Computed values

At the PBEsol level, GaPdZr (P6̄m2, no. 187) (at the lattice parameters of NbPdGa) shows a resistivity times mean free path, ρλ (along c) of 5.415 10⁻¹⁶ Ω m².
According to r2SCAN, NiPtSi (P3m1, no. 156) has a resistivity times mean free path, ρλ (along c) of 11.57 10⁻¹⁶ Ω m².
At the r2SCAN level, PdBaP (P6₃/mmc, no. 194) (at the lattice parameters of BaCuP) shows a resistivity times mean free path, ρλ (along c) of 90.13 10⁻¹⁶ Ω m².
At the PBEsol level, ZnMo₂ (P3̄m1, no. 164) (at the lattice parameters of Mo₂Al) shows a resistivity times mean free path, ρλ (along c) of 15.85 10⁻¹⁶ Ω m².